[r2SCAN] Zn2PtIr in P4/mmm, tetragonal: interband ε2 (0.5 eV) = 35, interband ε2 (0.75 eV) = 31, interband ε2 (1 eV) = 26, interband ε2 (1.25 eV) = 24, interband ε2 (1.5 eV) = 26, interband ε2 (2 eV) = 18
[PET-OMat-S (machine-learned potential)] ordered In0.8Ga0.2P in I-4, tetragonal: lowest optical phonon at the zone centre (negative if imaginary) = 76.29 cm⁻¹, mean lattice thermal conductivity at 300 K = 35.56 W/(m K), lattice thermal conductivity across the c axis at 300 K = 35.88 W/(m K), lattice thermal conductivity along the c axis at 300 K = 34.93 W/(m K), mean lattice thermal conductivity at 300 K with a single isotope of each element = 35.92 W/(m K)
[r2SCAN with HSE06 band edges] rhombohedral tetraaluminium tricarbide in R-3m, rhombohedral, interstitial carbon, under the most favorable growth conditions for the defect: formation energy with Fermi level at valence band top (charge +4) = 2.18 eV, formation energy with Fermi level at valence band top (charge +3) = 2.55 eV, formation energy with Fermi level at valence band top (charge +2) = 2.34 eV, formation energy with Fermi level at valence band top (charge +1) = 2.68 eV, formation energy with Fermi level at valence band top (charge 0) = 3.60 eV, formation energy with Fermi level at valence band top (charge -1) = 5.03 eV
[HSE06] MnRbAs in P4/nmm, tetragonal: electronic permittivity = 6.66, refractive index = 2.58, birefringence = 0.425, reflectance below the gap = 0.195, electronic polarisability = 12.2 Å³ per formula unit
[r2SCAN+U+rVV10 and HSE06] C12H18Mn3N4O18 in P-1, triclinic: strongest infrared line = 1536 cm-1, strongest infrared line's intensity = 5846 km/mol, total infrared intensity = 45050 km/mol, highest polar longitudinal frequency = 3581 cm-1
[r2SCAN] distrontium silicate in I4/mmm, tetragonal: density = 5.28 g/cm³, energy above competing phases = 232 meV/atom, cohesive energy = 5.87 eV/atom [experiment: Sr2SiO4 (phase not stated): density 4.5 g/cm³]
[r2SCAN] MoV2O8 in Cm, monoclinic: magnetic moment = 0.00 μB/atom
[r2SCAN] CuGeON in Pmc2_1, orthorhombic: mean longitudinal polar phonon = 61 meV